{"compound": "Cu3 Sn1", "space_group": "#194", "method": "r2SCAN", "conventional cell volume (8 atoms) [Å³]": 112.5, "volume per atom [Å³]": 14.07}
{"compound": "Pt3 Se10 Sn1 Zr1", "space_group": "#156", "method": "r²SCAN+rVV10+SOC", "conventional cell volume [Å³]": 344.2, "number of formula units Z": 1}
{"compound": "Ba2 Lu2 O5", "space_group": "#46", "method": "HSE06", "conventional cell volume (36 atoms) [Å³]": 643.0}
{"compound": "C5HN7", "space_group": "P21/c", "method": "r²SCAN+rVV10", "conventional cell volume [Å³]": 666.6, "number of formula units Z": 4}
{"compound": "K1 La1 O6 Sn2", "space_group": "#123", "method": "MACE-MPA-0 (machine-learned potential)", "conventional cell volume [Å³]": 138.1, "number of atoms in the cell": 10}
{"compound": "TaMo2", "space_group": "I4/mmm", "method": "r2SCAN", "conventional cell volume (6 atoms) [Å³]": 97.92}
{"compound": "Ir1 Ti4", "space_group": "#87", "method": "vdW-DF-cx", "conventional cell volume [Å³]": 156.9, "number of formula units Z": 2, "volume per atom [Å³]": 15.69}
{"compound": "ordered ZnS0.5Se0.5", "space_group": "#115", "method": "vdW-DF-C09", "conventional cell volume [Å³]": 82.85, "number of atoms in the cell": 4, "volume per atom [Å³]": 20.71}
{"compound": "Co1 In3 Pt2", "space_group": "#164", "method": "r2SCAN", "remark": "doubtful", "conventional cell volume (Z = 1) [Å³]": 104.3}
{"compound": "Bi1 O6 Rh1 Sr2", "space_group": "#12", "method": "r2SCAN", "conventional cell volume (Z = 2) [Å³]": 269.6}
{"compound": "Hf4 Pd1 Pt1", "space_group": "#123", "method": "PET-OMAD-S (machine-learned potential)", "conventional cell volume (Z = 1) [Å³]": 113.2}
{"compound": "Cs4 O4 Ru1", "space_group": "#12", "method": "r2SCAN", "conventional cell volume [Å³]": 445.0, "number of formula units Z": 2, "volume per atom [Å³]": 24.72}